Cl8Fe6O5 (Cm) | r2SCAN+U | unit cell volume (Z = 2) 831.8 Å³ | volume per atom 21.89 Å³
CuS4Y5 (I4/m) | HSE06 | unit cell volume (Z = 2) 427.4 Å³ | volume per atom 21.37 Å³
Ca2MgTe3 (P-3m1) | PBEsol+D3(BJ) | unit cell volume (Z = 1) 170.2 Å³
C7Ge3HfSi3 (Cm) | PET-OMAD-S (machine-learned potential) | unit cell volume (28 atoms) 328.6 Å³